Computed values

Ti2RuIr [Fm-3m, #225]
functional: r2SCAN
E_hull: 35 meV per atom
cohesion energy: 6.56 eV/atom
DOS at EF: 0.95 per eV per atom
γ_band: 9.00 mJ/(mol K²)
density: 11.06 g/cm^3
DFT+SOC formation energy: -0.866 eV/atom

ZrFeSb [P63mc]
functional: r2SCAN
E_hull: 140 meV per atom
cohesion energy: 4.70 eV/atom
DOS at EF: 0.35 per eV per atom
γ_band: 2.46 mJ/(mol K²)
density: 7.87 g/cm^3
DFT+SOC formation energy: -0.401 eV/atom